With r2SCAN, we obtain for a (201) slab of Hf1 N4 Y3 [No. 65] an E_vac − EF of 1.74 eV. With r2SCAN, we obtain for a (001) slab of Ir1 Nb2 Ta1 [No. 131] (half a layer of Ta termination above Nb₂Ir) an E_vac − EF of 4.17 eV. Calculations on a (001) slab of Mg1 Na1 Pb1 [No. 129] with r2SCAN yield an E_vac − EF of 3.13 eV. With r²SCAN+rVV10, we obtain for a (112) slab of Al4 Ca1 Cu1 [No. 63] an E_vac − EF of 4.06 eV. Calculations on a (101̄) slab of Ge1 Sc6 Se5 [No. 12] with r2SCAN yield an E_vac − EF of 3.10 eV. With r2SCAN, we obtain for a (001) slab of Mn3 Pd7 [No. 12] (half a layer of Mn termination above Pd and Pd) an E_vac − EF of 4.40 eV. With AM05, we obtain for the (100) surface of Co2Ni3Al2 [C2/m] (3.7 Å film) an E_vac − EF of 4.08 eV. With r2SCAN, we obtain for the (001) surface of L10 CuAu [P4/mmm] (ending in Cu over Au) an E_vac − EF of 4.27 eV. With HSE06, we obtain for the (010) surface of Ge5Si3C2 [Imm2] (3.6 Å film) an E_vac − EF of 4.32 eV. With r2SCAN, we obtain for a (110) slab of Mg1 Rh2 Zr1 [No. 123] an E_vac − EF of 4.22 eV. Calculations on a (100) slab of B1 Cu1 Ti1 [No. 63] (B1 Cu1 Ti1 termination above B1 Cu1 Ti1) with r2SCAN yield an E_vac − EF of 4.23 eV. With r2SCAN, we obtain for a (101̄1) slab of Gd1 Tl1 Zn1 [No. 194] (Zn termination above Tl) an E_vac − EF of 3.81 eV.